First-principles data

* LaYIr4Si4 in P4/mmm: r²SCAN shear modulus 110 GPa, Young's modulus 271 GPa, Poisson ratio 0.23, density 10.8 g/cm³, hydrostatic bulk modulus 163 GPa, universal anisotropy index 0.27
* Sc2NI in P6_3/mmc: r²SCAN shear modulus 64 GPa, Young's modulus 155 GPa
* CdHg2Te2Se in Cmc2_1: r²SCAN+rVV10 shear modulus 12.8 GPa, Young's modulus 35.2 GPa, Poisson ratio 0.37, density 7.20 g/cm³, hydrostatic bulk modulus 45.6 GPa, universal anisotropy index 0.35
* SnSc2S in R3m: r²SCAN shear modulus 49.1 GPa, Young's modulus 124 GPa, Poisson ratio 0.26, density 4.82 g/cm³, hydrostatic bulk modulus 85.3 GPa, universal anisotropy index 0.26
* Li8Bi2Te in Immm: r²SCAN shear modulus 22 GPa, Young's modulus 53 GPa
* Dy3WO9B in P6_3: r²SCAN shear modulus 68.0 GPa, Young's modulus 175 GPa, Poisson ratio 0.29, density 8.33 g/cm³, hydrostatic bulk modulus 138 GPa, universal anisotropy index 0.06
* Cr4Al11 in P-1: r²SCAN shear modulus 74.9 GPa, Young's modulus 180 GPa, Poisson ratio 0.20, density 3.77 g/cm³, hydrostatic bulk modulus 98.0 GPa, universal anisotropy index 0.47
* Ba4Pt3O9 in P1: r²SCAN shear modulus 41 GPa, Young's modulus 109 GPa